{"formula": "tolbachite (CuCl2)", "sg": "C2/m", "xc": "r2SCAN+rVV10", "cohesive energy [eV per atom]": 3.06, "observed": "cohesive energy 2.85 eV per atom (heats of formation)"}
{"formula": "hexagonal Sc5Si3", "sg": "P63/mcm", "xc": "r2SCAN", "cohesive energy [eV per atom]": 5.07}
{"formula": "AlO(OH)", "sg": "Pmn21", "xc": "r2SCAN+rVV10", "cohesive energy [eV per atom]": 5.47}